Mg2CdZn2Te5 [I-4m2] by r2SCAN+rVV10 => mean phonon frequency (Mg) 233 cm-1, mean phonon frequency (Cd) 99 cm-1, mean phonon frequency (Zn) 131 cm-1, mean phonon frequency (Te) 105 cm-1
MgIrO4 [Pnc2] by DFT (r2SCAN) => mean phonon frequency 401 cm-1, Debye temperature of the mean phonon frequency 770 K, widest phonon gap 65 cm-1, zero point energy 74.6 meV/atom, isochoric specific heat at 298 K 0.387 J/(g K)
ScIr3B4 [P63/m] by DFT (r2SCAN) => mean phonon frequency (Sc) 257 cm-1, mean phonon frequency (Ir) 148 cm-1, mean phonon frequency (B) 521 cm-1
Y2CrO6 [C2/c] by DFT (r2SCAN) => mean phonon frequency (Y) 170 cm-1, mean phonon frequency (Cr) 459 cm-1, mean phonon frequency (O) 424 cm-1
TiCl4 [P21/c] by r2SCAN+rVV10 => mean phonon frequency (Ti) 303 cm-1, mean phonon frequency (Cl) 161 cm-1
K2SrNb6Cl18 [R-3] by DFT (r2SCAN) => mean phonon frequency (K) 65 cm-1, mean phonon frequency (Sr) 108 cm-1, mean phonon frequency (Nb) 213 cm-1, mean phonon frequency (Cl) 192 cm-1
SrLaO2(O2) [Cm] by DFT (r2SCAN) => mean phonon frequency (Sr) 140 cm-1, mean phonon frequency (La) 136 cm-1, mean phonon frequency (O) 341 cm-1
Y6MnSn2S14 [P3] by DFT (r2SCAN) => mean phonon frequency (Y) 133 cm-1, mean phonon frequency (Mn) 146 cm-1, mean phonon frequency (Sn) 148 cm-1, mean phonon frequency (S) 235 cm-1
BiSb3Te6 [R3m] by r2SCAN+rVV10 => mean phonon frequency (Bi) 70 cm-1, mean phonon frequency (Sb) 89 cm-1, mean phonon frequency (Te) 90 cm-1
AgCdAlTe3 [Cm] by r2SCAN+rVV10 => mean phonon frequency (Ag) 80 cm-1, mean phonon frequency (Cd) 95 cm-1, mean phonon frequency (Al) 272 cm-1, mean phonon frequency (Te) 108 cm-1
TeS [P212121] by r2SCAN+rVV10 => mean phonon frequency (Te) 95 cm-1, mean phonon frequency (S) 213 cm-1
Sr2FePdO6 [R-3] by r2SCAN+U => mean phonon frequency (Sr) 126 cm-1, mean phonon frequency (Fe) 226 cm-1, mean phonon frequency (Pd) 246 cm-1, mean phonon frequency (O) 355 cm-1